## thortveitite-type Mn2As2O7(110) surface, slab thickness = 15.7 Å
HSE12 results
remark: not the ground state
net magnetic moment: 0.91 μB per atom

## KO2 (space group Immm, no. 71)
r2SCAN results
elongation of the equilibrium shape: 1.1
flatness of the equilibrium shape: 1.05
share of the equilibrium shape on its main form of face: 64 %
mean surface energy of the equilibrium shape: 0.17 J/m²
formation energy of a 5 nm particle: -0.920 eV per atom
share of the equilibrium shape on {001}: 35.5 %

## Hg2ZnTe3(11-20) surface (space group P3m1, no. 156), slab thickness = 6.7 Å
HSE12s results
surface ionization energy: 5.52 eV

## IrGeAs(20-1) surface (space group P21/c, no. 14)
r2SCAN results
work function: 4.75 eV

## Be2SeS (space group I-42d, no. 122), interstitial H (H(i))
r2SCAN with HSE06 band edges results
transition level above valence band (+1/-1): 1.90 eV
transition level below conduction band (+1/-1): 1.80 eV

## YHOSe (space group P21/m, no. 11), -1.5% (001) biaxial strain
MACE-MPA-0+D3(BJ) (machine-learned potential) results
lowest optical phonon at the zone centre (negative if imaginary): 80.65 cm⁻¹

## GeS (space group Imm2, no. 44)
r2SCAN results
remark: signs depend on the cell's orientation
second-harmonic coefficient (d33): 50.3 pm/V
second-harmonic coefficient (d32): -9.89 pm/V
second-harmonic coefficient (d31): 5.65 pm/V

## Lu2Ni2In (space group Cmmm, no. 65)
r2SCAN results
width of hyperbolic range: 0.00 eV
mean interband ε2 from 800 to 2500 nm: 34

## Fe2F5·2H2O (space group C2/c)
r2SCAN+U results
electrons per atom (filled shells, F 2p): 5.7
band centre from the valence band top (filled shells, F 2p): -5.30 eV

## Ba3SSe2 (space group Immm, no. 71)
PET-OMat-S (machine-learned potential) results
bulk modulus: 37 GPa

## NaGaTe2 (space group I4/mcm, no. 140)
HSE06 results
computed least direct gap: 1.04 eV

## B1 MgS
PET-OMat-S (machine-learned potential) results
mean lattice thermal conductivity at 300 K: 15.41 W/(m K)
mean lattice thermal conductivity at 300 K with a single isotope of each element: 16.10 W/(m K)